DFT results

r²SCAN+rVV10 run on Sr2LaAgTe4 (P2/m) finished: field gradient Vzz (Ag) = 2.56 ×10²¹ V/m², field gradient's asymmetry (Ag) = 0.25, field gradient Vzz (La) = -3.47 ×10²¹ V/m², field gradient's asymmetry (La) = 0.36, quadrupole coupling size (La) = 17.3 MHz, highest NQR line (La) = 3.66 MHz
DFT (LDA) run on Ga3Al4BN8 (Cm), neutral missing Al atom (site 3 of 3), 32-atom supercell, referenced to the pure elements (remark: doubtful: it includes the strain energy of another functional's geometry) finished: formation energy = 7.89 eV
DD-RSH-CAM run on zinc-blende GaAs, Mg-for-Ga substitution finished: transition level above valence band (0/-1) = 0.03 eV, transition level below conduction band (0/-1) = 1.50 eV [observed: GaAs (F-43m): defect level above the valence band 0.03 eV (for Mg, shallow acceptor); GaAs (zincblende, F-43m): defect level above the valence band 0.03 eV (for Mg, acceptor)]
DFT-r2SCAN run on Sc5Co2As (I4/mcm) finished: states at the Fermi level = 0.82 per eV per atom